First-principles data

hexagonal In$_{2}$NBr (space group P$\bar{6}$m2); r2SCAN+rVV10; conventional cell volume (8 atoms) 207.1 Å³; volume per atom 25.89 Å³
trigonal ordered InSe$_{0.5}$S$_{0.5}$ (space group P3m1); PET-OMat-S+D3(BJ) (machine-learned potential); conventional cell volume 221.5 Å³; number of atoms in the cell 8
orthorhombic Ga$_{2}$Cu$_{2}$Pt$_{3}$ (space group Ibam); r2SCAN meta-GGA; conventional cell volume 406.3 Å³; number of atoms in the cell 28
tetragonal VZrGe (space group I4/mmm); r2SCAN+rVV10; conventional cell volume (Z = 4) 203.6 Å³; volume per atom 16.97 Å³
orthorhombic NbBa$_{2}$O$_{3}$N (space group Cmcm); r2SCAN meta-GGA; conventional cell volume (Z = 4) 457.5 Å³; volume per atom 16.34 Å³
TaN (space group P63/mmc); HISS+SOC; conventional cell volume 42.17 Å³; number of atoms in the cell 4
orthorhombic NiSr$_{2}$O$_{3}$ (space group Immm); r2SCAN+U; conventional cell volume (Z = 2) 169.2 Å³
mullite-type Al$_{2}$Fe$_{2}$Bi$_{2}$O$_{9}$; PBE+U; conventional cell volume 402.6 Å³; number of atoms in the cell 30
orthorhombic Ru$_{4}$Gd$_{2}$LuGe$_{4}$ (space group Immm); PBE+U; conventional cell volume 401.9 Å³; number of formula units Z 2
tetragonal MnRb$_{2}$Cl$_{5}$ (space group P4/nmm); r2SCAN+U+rVV10; conventional cell volume 467.5 Å³; number of atoms in the cell 16; volume per atom 29.22 Å³
tetragonal Rh$_{4}$Pt (space group I4/m); PET-OMat-S (machine-learned potential); conventional cell volume 143.4 Å³; number of formula units Z 2
orthorhombic GaTiSb (space group Fdd2); DFT (PBEsol); conventional cell volume (Z = 8) 430.6 Å³
Cu3Pt (space group I4/mmm); DFT (PBEsol); conventional cell volume (Z = 2) 98.80 Å³
geikielite (TiMgO$_{3}$) (space group R$\bar{3}$); rev-vdW-DF2; conventional cell volume (hexagonal axes, 30 atoms) 310.0 Å³
monoclinic ordered Si$_{2.5}$Ge$_{0.5}$C$_{2}$ (space group Cm); DFT (PBEsol); conventional cell volume (20 atoms) 239.1 Å³
tetragonal AlZnY$_{2}$ (space group P4/mmm); r2SCAN meta-GGA; conventional cell volume (Z = 1) 92.13 Å³
cubic TiSiO$_{4}$ (space group F$\bar{4}$3m); r2SCAN meta-GGA (remark: doubtful: the cell's symmetry or starting geometry may have kept it from a lower structure); conventional cell volume (24 atoms) 492.6 Å³
Ta4Nb3WSi16 (space group P222); r2SCAN meta-GGA; conventional cell volume 347.3 Å³; number of atoms in the cell 24
rhombohedral Cu$_{3}$K$_{2}$CsAs$_{2}$ (space group R$\bar{3}$m); r2SCAN meta-GGA; conventional cell volume (hexagonal axes) 624.0 Å³; number of formula units Z 3
InBP2 (space group P3m1); DFT (PBEsol); conventional cell volume (4 atoms) 70.83 Å³; volume per atom 17.71 Å³
W3Si4O8S6 (space group P-1); r2SCAN+rVV10; conventional cell volume 665.7 Å³; number of atoms in the cell 42
orthorhombic Pd$_{2}$AuNi$_{3}$Cr$_{2}$ (space group Fmmm); DFT (PBEsol); conventional cell volume (32 atoms) 412.6 Å³
triclinic In$_{3}$ZnPTe$_{4}$ (space group P1); HSE06 hybrid DFT; conventional cell volume 290.0 Å³; number of atoms in the cell 9
tetragonal AlIr$_{2}$Ta$_{2}$ (space group P4/mbm); MACE-MPA-0 (machine-learned potential); conventional cell volume (10 atoms) 170.2 Å³